Simulation summary

Formula, Symmetry, Functional, Remark, Result
Cu₂CoCl₄, I4̄2m, DFT-PBEsol, -, conventional cell volume 284.0 Å³; number of formula units Z 2; volume per atom 20.28 Å³
NaLiCdSe2, P3m1, DFT (r2SCAN), -, unit cell volume 116.2 Å³; number of atoms in the cell 5; volume per atom 23.23 Å³
AgCuSn₂, P3̄m1, SevenNet-0 (machine-learned potential), -, unit cell volume 86.46 Å³; number of formula units Z 1
Sc₃Bi₂S, Immm, DFT (r2SCAN), -, conventional cell volume (12 atoms) 287.0 Å³
CaMg2P2, P-3m1, DFT (r2SCAN), -, volume of the unit cell 107.6 Å³; number of atoms in the cell 5
Zn₅Se₄S, P3m1, r²SCAN+rVV10, -, conventional cell volume (20 atoms) 436.4 Å³
VZn2Al, P4/mmm, DFT (r2SCAN), -, volume of the conventional unit cell 55.56 Å³; number of formula units Z 1
CaSnSiO₅, C2/c, LAK, -, volume of the unit cell (Z = 4) 398.4 Å³; volume per atom 12.45 Å³
AuCl₃, P2₁/c, r²SCAN+rVV10, -, volume of the unit cell (Z = 4) 410.1 Å³
Fe₂PdPt, I4̄m2, DFT-PBEsol, -, unit cell volume (8 atoms) 106.7 Å³
Mn₆Te₅S, R32, DFT (r2SCAN), not the ground state; doubtful: it relaxed to a cell whose proportions differ from the given one's by over 8%, unit cell volume (hexagonal axes) 870.7 Å³; number of formula units Z 3
CsNaPtH₂, R3m, DFT (LDA), -, "unit cell volume (hexagonal axes, 15 atoms) 377.7 Å³"
Ta₃Co₄Ge₂Si₂, Immm, MACE-MPA-0 (machine-learned potential), -, volume of the conventional unit cell 295.6 Å³; number of atoms in the cell 22
Pb₂C, Fm3̄m, optB86b-vdW, -, unit cell volume (Z = 4) 279.6 Å³
Ta₄SiC₂As, P6̄m2, r²SCAN+SOC, -, cell volume (8 atoms) 111.6 Å³; volume per atom 13.95 Å³
TiMnFe₄, F4̄3m, DFT (r2SCAN), -, cell volume V 308.9 Å³; number of atoms in the cell 24